Task: estimate the r2SCAN with HSE06 band edges result for a Si vacancy in monoclinic Zn₂GeSiN₄ (space group P2₁) (remark: further charges may be stable).
Answer: (2+/1+) charge transition level above the VBM 1.52 eV, (2+/1+) charge transition level below the CBM 2.64 eV, (1+/0) charge transition level above the VBM 2.14 eV, (1+/0) charge transition level below the CBM 2.02 eV, (0/2-) charge transition level above the VBM 2.82 eV and (0/2-) charge transition level below the CBM 1.34 eV